First-principles data

formula	space group	method	conventional cell volume [Å³]	number of atoms in the cell
HfTi2AlB	P4/mmm	PBEsol	81.19	5